CaMg2SbAs [#156]
functional: r²SCAN
S(298.15 K): 164.20 J/(mol K)

EuAg5 [#191]
functional: r²SCAN
energy above the convex hull: 0.0 meV atom⁻¹
atomisation energy per atom: 2.92 eV per atom
N(E_F): 0.48 per eV per atom
Sommerfeld parameter γ from the bare DOS at E_F: 6.78 mJ/(mol K²)
ρ: 9.02 g/cc

Sr2Ni8P [#38]
functional: PBEsol+DMFT at 600 K with a fixed double counting
minimum of the magnetic-ion character at the VBM and at the CBM (DMFT, 0 if gapless or if the gap is set by a wide band): 0.00 %
electronic heat capacity coefficient by DMFT: 57 mJ/(mol K²)

V3MnGa2C2 [#156]
functional: r²SCAN
energy above the convex hull: 33 meV atom⁻¹
atomisation energy per atom: 5.25 eV per atom
N(E_F): 0.45 per eV per atom
Sommerfeld parameter γ from the bare DOS at E_F: 8.48 mJ/(mol K²)
ρ: 6.57 g/cc